Simulation summary

## AcMgSnBr (R-3m)
r²SCAN+rVV10 shifted to the HSE06 gap results
RI at 589 nm (polarization ⊥ c): 4.80
refractive index along the c axis at 589 nm: 4.32

## monoclinic FeMoO4 (P2_1/c)
r²SCAN+U shifted to the HSE06 gap results
refractive index n at 6° from [100] (λ = 589 nm): 2.23
refractive index at 589 nm in a direction 4° from the b axis: 2.26
refractive index at 589 nm for light polarized nearly perpendicular to the ab plane: 2.29

## Ca2ScMoO6 (C2/m)
r²SCAN+U shifted to the HSE06 gap results
n(589 nm) at 37° from c: 2.29
refractive index at 589 nm in a direction 29° from the b axis: 2.29
refractive index n at 12° from [100] (λ = 589 nm): 2.38

## orthorhombic GdCrON (Pca2_1)
r²SCAN shifted to the HSE06 gap results
refractive index along the a axis at 589 nm: 3.85
real part of the refractive index for E ∥ b at 589 nm: 4.15
refractive index along the c axis at 589 nm: 4.97

## trigonal CdIrTeO6 (P-31c)
r²SCAN shifted to the HSE06 gap results
RI at 589 nm (polarization ⊥ c): 1.85
refractive index along the c axis at 589 nm: 1.71

## orthorhombic CaAgF3 (Cmmm)
r²SCAN shifted to the HSE06 gap results
refractive index along the a axis at 589 nm: 1.53
real part of the refractive index for E ∥ b at 589 nm: 1.54
refractive index along the c axis at 589 nm: 1.59

## triclinic LiCrBO3 (P-1)
r²SCAN+U shifted to the HSE06 gap results
n(589 nm) at 58° from c: 1.74
refractive index at 589 nm in a direction 33° from the b axis: 1.77
refractive index n at 31° from [100] (λ = 589 nm): 1.79

## trigonal BiMnPaO6 (P312)
r²SCAN+U shifted to the HSE06 gap results
RI at 589 nm (polarization ⊥ c): 2.77
refractive index along the c axis at 589 nm: 2.78

## RaZnAsF (P4/nmm)
r²SCAN shifted to the HSE06 gap results
RI at 589 nm (polarization ⊥ c): 3.16
refractive index along the c axis at 589 nm: 2.67

## rhombohedral MgCoFe4O8 (R3m)
r²SCAN+U shifted to the HSE06 gap results
RI at 589 nm (polarization ⊥ c): 2.30
refractive index along the c axis at 589 nm: 2.25

## orthorhombic MgCdPu2O8 (Cmmm)
r²SCAN shifted to the HSE06 gap results
refractive index along the a axis at 589 nm: 2.42
real part of the refractive index for E ∥ b at 589 nm: 2.06
refractive index along the c axis at 589 nm: 4.09

## triclinic C4H20N18O2 (P-1)
r²SCAN+rVV10 shifted to the HSE06 gap results
refractive index at 589 nm in a direction 33° from the b axis: 1.48
refractive index n at 28° from [100] (λ = 589 nm): 1.76
n(589 nm) at 39° from c: 1.81

## tetragonal CdGeN2 (I-42d)
r²SCAN shifted to the HSE06 gap results
RI at 589 nm (polarization ⊥ c): 2.56
refractive index along the c axis at 589 nm: 2.64

## triclinic C8H36N4O16P4 (P-1)
r²SCAN+rVV10 shifted to the HSE06 gap results
refractive index at 589 nm in a direction 19° from the b axis: 1.55
refractive index n at 24° from [100] (λ = 589 nm): 1.57
n(589 nm) at 33° from c: 1.59

## monoclinic RbPd(SO4)2 (C2/m)
r²SCAN shifted to the HSE06 gap results
refractive index n at 39° from [100] (λ = 589 nm): 1.84
n(589 nm) at 35° from c: 2.03
real part of the refractive index for E ∥ b at 589 nm: 2.06

## tetragonal ThNCl (P4/nmm)
r²SCAN shifted to the HSE06 gap results
RI at 589 nm (polarization ⊥ c): 2.38
refractive index along the c axis at 589 nm: 2.31

## CuZrF6 (P-1)
r²SCAN shifted to the HSE06 gap results
refractive index n at 48° from [100] (λ = 589 nm): 1.46
n(589 nm) at 17° from c: 1.48
refractive index n at 46° from [100] (λ = 589 nm): 1.49

## tetragonal Bi2CuO4 (I4cm)
r²SCAN shifted to the HSE06 gap results
RI at 589 nm (polarization ⊥ c): 2.51
refractive index along the c axis at 589 nm: 2.27

## monoclinic Ba2Co(BO3)2 (C2/m)
r²SCAN+U shifted to the HSE06 gap results
refractive index along the a axis at 589 nm: 1.78
refractive index at 589 nm in a direction 14° from the b axis: 1.82
n(589 nm) at 31° from c: 1.82

## orthorhombic Rb2MgH4 (Pnma)
r²SCAN shifted to the HSE06 gap results
refractive index along the a axis at 589 nm: 1.66
real part of the refractive index for E ∥ b at 589 nm: 1.65
refractive index along the c axis at 589 nm: 1.65

## orthorhombic CaLaCuSe2S (Cmcm)
r²SCAN shifted to the HSE06 gap results
refractive index along the a axis at 589 nm: 2.85
real part of the refractive index for E ∥ b at 589 nm: 2.84
refractive index along the c axis at 589 nm: 2.86

## hexagonal Ca3BiN (P6_3/mmc)
r²SCAN+rVV10 shifted to the HSE06 gap results
RI at 589 nm (polarization ⊥ c): 3.66
refractive index along the c axis at 589 nm: 3.33

## tetragonal C10H6Cl6HgN2 (P-4b2)
r²SCAN+rVV10 shifted to the HSE06 gap results
RI at 589 nm (polarization ⊥ c): 1.94
refractive index along the c axis at 589 nm: 1.70

## trigonal Mg2ICl3 (P-3m1)
r²SCAN+rVV10 shifted to the HSE06 gap results
RI at 589 nm (polarization ⊥ c): 1.83
refractive index along the c axis at 589 nm: 1.82

## MnAsO4 (Pnc2)
r²SCAN+U shifted to the HSE06 gap results
refractive index along the a axis at 589 nm: 2.29
real part of the refractive index for E ∥ b at 589 nm: 2.47
refractive index along the c axis at 589 nm: 2.43

## NaTlHgS2 (C2/m)
r²SCAN+rVV10 shifted to the HSE06 gap results
n(589 nm) at 4° from c: 2.65
refractive index nearly perpendicular to (100) at a wavelength of 589 nm: 3.46
real part of the refractive index for E ∥ b at 589 nm: 3.84

## PbAlO(BO3) (Pbcn)
r²SCAN shifted to the HSE06 gap results
refractive index along the a axis at 589 nm: 1.95
real part of the refractive index for E ∥ b at 589 nm: 2.05
refractive index along the c axis at 589 nm: 2.03

## tetragonal BaSr3Mo4O12 (P4/nmm)
r²SCAN+U shifted to the HSE06 gap results
RI at 589 nm (polarization ⊥ c): 3.00
refractive index along the c axis at 589 nm: 2.36

## Mn6O5F7 (P1)
r²SCAN+U shifted to the HSE06 gap results
refractive index at 589 nm in a direction 45° from the b axis: 1.92
refractive index at 589 nm in another direction 45° from the b axis: 2.94
n(589 nm) at 46° from c: 3.30

## orthorhombic CsGdBeS3 (Cmcm)
r²SCAN+rVV10 shifted to the HSE06 gap results
refractive index along the a axis at 589 nm: 2.26
real part of the refractive index for E ∥ b at 589 nm: 2.14
refractive index along the c axis at 589 nm: 2.26

## trigonal KPbNiF6 (P312)
r²SCAN+U shifted to the HSE06 gap results
RI at 589 nm (polarization ⊥ c): 1.76
refractive index along the c axis at 589 nm: 1.50

## ZnAu2F12 (C2/c)
r²SCAN shifted to the HSE06 gap results
real part of the refractive index for E ∥ b at 589 nm: 1.87
n(589 nm) at 5° from c: 1.87
refractive index nearly perpendicular to (100) at a wavelength of 589 nm: 1.89